ordered ZnSiPSb0.5As0.5 (P1) by r2SCAN meta-GGA => mean distance from Sb to its 4 nearest neighbours 2.565 Å